Calculated properties

## Ca2Sc2Sn2O (I4/mmm)
r2SCAN+rVV10 results
ΔE_Q(¹¹⁹Sn): 0.14 mm/s